Computed values

AlRe<sub>4</sub>Ta<sub>3</sub> [I4/mmm] by PBEsol => unit cell volume (Z = 2) 248.5 Å³
ThRuP [Pnma] by r²SCAN => unit cell volume 228.7 Å³, number of formula units Z 4, volume per atom 19.06 Å³
PuOF [P4/nmm] by HSE06 => unit cell volume (6 atoms) 90.99 Å³
rhombohedral Ni3Se2 [R32] by r²SCAN+rVV10 => unit cell volume (hexagonal axes) 220.4 Å³, number of atoms in the cell 15, volume per atom 14.70 Å³
In4WO5 [P4/nmm] by r²SCAN => unit cell volume 1417 Å³, number of atoms in the cell 80
InHg<sub>2</sub>CuSe<sub>4</sub> [I-42m] by r²SCAN => unit cell volume (16 atoms) 431.4 Å³, volume per atom 26.96 Å³
GaInNAs [P3m1] by LDA => unit cell volume (Z = 1) 73.03 Å³
SnCu<sub>3</sub> [P6<sub>3</sub>/mmc] by PBEsol => unit cell volume (Z = 2) 110.9 Å³